Computed values

NiPt4Al5 (P4/mmm) | PET-OMat-S (machine-learned potential) | conventional cell volume: 142.2 Å³ | number of atoms in the cell: 10 | volume per atom: 14.22 Å³
Au1 V1 (P2_1/m, monoclinic) | DFT-PBEsol | cell volume V: 60.43 Å³ | number of atoms in the cell: 4
Cu1 Ir1 Sc2 (Fm-3m, cubic) | DFT-r2SCAN | unit-cell volume: 267.5 Å³ | number of formula units Z: 4 | volume per atom: 16.72 Å³
Al2 Bi1 La1 O6 (Imm2, orthorhombic) | DFT-HSE06 | unit cell volume (20 atoms): 218.6 Å³
Cu1 Rh1 Ta1 (I4mm, tetragonal) | PET-OMAD-S (machine-learned potential) | unit cell volume (Z = 2): 85.37 Å³ | volume per atom: 14.23 Å³
O6 Ru1 Ta1 Ti1 (P4_2nm, tetragonal) | DFT-PBEsol | unit-cell volume: 195.4 Å³ | number of formula units Z: 2
S (R-3, rhombohedral) | rev-vdW-DF2 | unit cell volume (hexagonal axes, 18 atoms): 405.4 Å³ | volume per atom: 22.52 Å³
TlBaF5 (P212121) | r2SCAN+rVV10 | volume of the unit cell (Z = 4): 405.7 Å³